DFT results

With r2SCAN+rVV10, we obtain for C18H20Cd2N10O12 [P-1, #2] a ratio of bulk modulus to shear modulus of 2.65, a longitudinal acoustic velocity of 4.39 km s⁻¹, a shear wave velocity of 2.20 km s⁻¹, an average sound speed v_avg of 2.47 km s⁻¹, a Debye temperature (ΘD) of 348 K and a minimum lattice thermal conductivity of 1.1 W/m·K.
With r²SCAN, we obtain for BaAg6In4 [P-6, #174] (remark: metallic, and in good metals electrons carry most of the heat) a ratio of bulk modulus to shear modulus of 3.55, a longitudinal acoustic velocity of 3.25 km s⁻¹, a shear wave velocity of 1.47 km s⁻¹, an average sound speed v_avg of 1.66 km s⁻¹, a Debye temperature (ΘD) of 175 K and a minimum lattice thermal conductivity of 0.43 W/m·K.
Calculations on Nb3PdCu [I4mm, #107] with r²SCAN (remark: metallic, and in good metals electrons carry most of the heat) yield a ratio of bulk modulus to shear modulus of 2.79, a longitudinal acoustic velocity of 5.42 km s⁻¹, a shear wave velocity of 2.67 km s⁻¹, an average sound speed v_avg of 3.00 km s⁻¹, a Debye temperature (ΘD) of 353 K and a minimum lattice thermal conductivity of 0.94 W/m·K.
With r2SCAN+rVV10, we obtain for spinel Ho2MgSe4 a ratio of bulk modulus to shear modulus of 2.80, a longitudinal acoustic velocity of 3.90 km s⁻¹, a shear wave velocity of 1.92 km s⁻¹, an average sound speed v_avg of 2.15 km s⁻¹, a Debye temperature (ΘD) of 213 K and a minimum lattice thermal conductivity of 0.47 W/m·K.
Calculations on ordered CaGa0.5Al1.5 [Pmm2, #25] with r²SCAN (remark: metallic, and in good metals electrons carry most of the heat) yield a ratio of bulk modulus to shear modulus of 1.23, a longitudinal acoustic velocity of 5.72 km s⁻¹, a shear wave velocity of 3.58 km s⁻¹, an average sound speed v_avg of 3.94 km s⁻¹, a Debye temperature (ΘD) of 414 K and a minimum lattice thermal conductivity of 0.89 W/m·K.
Calculations on C12H9ClMnN8 [P-1] with r2SCAN+rVV10 yield a ratio of bulk modulus to shear modulus of 2.86, a longitudinal acoustic velocity of 3.15 km s⁻¹, a shear wave velocity of 1.54 km s⁻¹, an average sound speed v_avg of 1.73 km s⁻¹, a Debye temperature (ΘD) of 231 K and a minimum lattice thermal conductivity of 0.70 W/m·K.
With r2SCAN+rVV10, we obtain for BaSrIrSi [R3m, #160] (remark: metallic, and in good metals electrons carry most of the heat) a ratio of bulk modulus to shear modulus of 3.63, a longitudinal acoustic velocity of 2.71 km s⁻¹, a shear wave velocity of 1.22 km s⁻¹, an average sound speed v_avg of 1.37 km s⁻¹, a Debye temperature (ΘD) of 128 K and a minimum lattice thermal conductivity of 0.28 W/m·K.
With r²SCAN, we obtain for Ti4Co5Cu [P4/mmm, #123] (remark: metallic, and in good metals electrons carry most of the heat) a ratio of bulk modulus to shear modulus of 1.71, a longitudinal acoustic velocity of 6.42 km s⁻¹, a shear wave velocity of 3.68 km s⁻¹, an average sound speed v_avg of 4.09 km s⁻¹, a Debye temperature (ΘD) of 519 K and a minimum lattice thermal conductivity of 1.4 W/m·K.
With r2SCAN+rVV10, we obtain for ordered ZrSe0.5S1.5 [Pmn2_1, #31] a ratio of bulk modulus to shear modulus of 1.66, a longitudinal acoustic velocity of 3.94 km s⁻¹, a shear wave velocity of 2.28 km s⁻¹, an average sound speed v_avg of 2.53 km s⁻¹, a Debye temperature (ΘD) of 261 K and a minimum lattice thermal conductivity of 0.57 W/m·K.
With r2SCAN+rVV10, we obtain for La6NiSb2 [P-62m, #189] (remark: metallic, and in good metals electrons carry most of the heat) a ratio of bulk modulus to shear modulus of 2.16, a longitudinal acoustic velocity of 3.29 km s⁻¹, a shear wave velocity of 1.76 km s⁻¹, an average sound speed v_avg of 1.97 km s⁻¹, a Debye temperature (ΘD) of 187 K and a minimum lattice thermal conductivity of 0.39 W/m·K.
Calculations on NbO(PO4) [P4/n, #85] with r²SCAN yield a ratio of bulk modulus to shear modulus of 1.02, a longitudinal acoustic velocity of 5.90 km s⁻¹, a shear wave velocity of 3.85 km s⁻¹, an average sound speed v_avg of 4.22 km s⁻¹, a Debye temperature (ΘD) of 547 K and a minimum lattice thermal conductivity of 1.4 W/m·K.
With r²SCAN, we obtain for SmRh2Si2 [I4/mmm, #139] (remark: metallic, and in good metals electrons carry most of the heat) a ratio of bulk modulus to shear modulus of 1.66, a longitudinal acoustic velocity of 5.90 km s⁻¹, a shear wave velocity of 3.41 km s⁻¹, an average sound speed v_avg of 3.78 km s⁻¹, a Debye temperature (ΘD) of 441 K and a minimum lattice thermal conductivity of 1.1 W/m·K.